SrPt$_2$O$_4$ [I4$_1$/a]
functional: DFT-r2SCAN
N(E$_F$) including spin-orbit coupling: 0.45 per eV per atom

Hf$_2$Se$_3$ [P2$_1$/m]
functional: DFT-r2SCAN
N(E$_F$) including spin-orbit coupling: 0.11 per eV per atom